At the r2SCAN+U level, F9Mn2PbRb3 (P-3m1, trigonal) shows a unit cell volume (15 atoms) of 258.9 Å³.

According to GFN1-xTB (tight binding), ordered Sn0.125Si0.875C (P-4m2, tetragonal) has a unit cell volume (16 atoms) of 184.2 Å³ and a volume per atom of 11.51 Å³.

According to DFT-PBEsol, LaZrO2 (R-3m) has a unit-cell volume (hexagonal axes) of 165.1 Å³, a number of formula units Z of 3 and a volume per atom of 13.76 Å³.

At the DFT-PBEsol level, AgScO2 (P63/mmc) shows a unit cell volume (Z = 2) of 108.3 Å³.

At the PET-OMat-S (machine-learned potential) level, CuNiP2Sr (I-4m2, tetragonal) shows a conventional cell volume of 159.9 Å³ and a number of formula units Z of 2.

According to rev-vdW-DF2, BaCaH4 (Pmc21, orthorhombic) has a cell volume V of 176.8 Å³, a number of formula units Z of 2 and a volume per atom of 14.73 Å³.

At the DFT-r2SCAN level, Ni2Pt3 (R-3m, rhombohedral) shows a unit-cell volume (hexagonal axes) of 207.8 Å³ and a number of formula units Z of 3.

At the r2SCAN+rVV10 level, AlB2N3 (C2/m, monoclinic) shows a cell volume of 246.8 Å³ and a number of atoms in the cell of 24.

According to MACE-MPA-0 (machine-learned potential), BaCaHf2O6 (Imm2) has a unit cell volume of 280.2 Å³ and a number of formula units Z of 2.

At the AM05 level, AlGa2Sb3 (Cm, monoclinic) shows a unit cell volume of 705.2 Å³ and a number of atoms in the cell of 24.

According to DFT-PBEsol, As2CdCs2Zn (P-4m2, tetragonal) has a unit cell volume of 175.2 Å³ and a number of atoms in the cell of 6.

According to DFT-r2SCAN, AlSe3Y (P21/c, monoclinic) has a unit cell volume (40 atoms) of 1108 Å³ and a volume per atom of 27.71 Å³.

According to r2SCAN+U, CoFe3V2O10 (C2) has a volume of the conventional unit cell (64 atoms) of 780.2 Å³.

At the DFT-PBEsol level, Pb4SSe3 (P4/mmm, tetragonal) shows a cell volume V of 222.2 Å³ and a number of formula units Z of 1.

According to DFT-HSE06, C3HfMoTa2 (Cm, monoclinic) has a volume of the unit cell of 171.4 Å³ and a number of formula units Z of 2.

According to DFT (LDA), GeSi3O8 (C2) has a unit cell volume of 310.6 Å³ and a number of formula units Z of 2.

At the SevenNet-l3i5 (machine-learned potential) level, Al2Mo (Fm-3m, cubic) shows a volume of the unit cell (12 atoms) of 230.2 Å³.

At the DFT-PBEsol level, TiReTc (Cmcm) shows a unit-cell volume (Z = 4) of 174.4 Å³ and a volume per atom of 14.53 Å³.

At the DFT-r2SCAN level, marcasite-type RuTe2 shows a volume of the unit cell (6 atoms) of 138.8 Å³ and a volume per atom of 23.13 Å³.

At the PET-OMAD-S (machine-learned potential) level, AgAs2In3Se2 (P-4m2, tetragonal) shows a unit cell volume of 222.5 Å³ and a number of formula units Z of 1.

At the PBE+U level, EuGaRh (Pnma, orthorhombic) shows a unit cell volume (Z = 4) of 253.7 Å³.

According to DFT-r2SCAN, Ni7CuGeSi3 (Pm) has a volume of the conventional unit cell of 132.0 Å³ and a number of atoms in the cell of 12.

At the PET-OMat-S+D3(BJ) (machine-learned potential) level, KO2Y (P63/mmc, hexagonal) shows a unit cell volume (Z = 2) of 127.4 Å³.

At the DFT-r2SCAN level, C4GdMo4 (I4/m, tetragonal) shows a conventional cell volume of 229.3 Å³ and a number of formula units Z of 2.